WVN2 (Pmm2) by PET-MAD-S 1.6 (machine-learned potential) -> conventional cell volume (4 atoms) 37.63 Å³
IrRu (P-3m1) by DFT (PBEsol) -> conventional cell volume (4 atoms) 54.86 Å³
Nb4InGeC2 (P-6m2) by r2SCAN meta-GGA -> conventional cell volume (8 atoms) 120.8 Å³
Mg3CuO4 (I4/mmm) by r2SCAN meta-GGA -> conventional cell volume (16 atoms) 148.6 Å³
Co2RuPd2Si5 (P4mm) by DFT (PBEsol) -> conventional cell volume (Z = 1) 121.6 Å³
InN (F-43m) by SCAN+rVV10 -> conventional cell volume (8 atoms) 124.1 Å³
Ta2WS2Se4 (Cm) by r2SCAN+D3(BJ) -> conventional cell volume 372.1 Å³, number of atoms in the cell 18
Nb2La3N6 (I4/mmm) by r2SCAN meta-GGA -> conventional cell volume (Z = 2) 334.8 Å³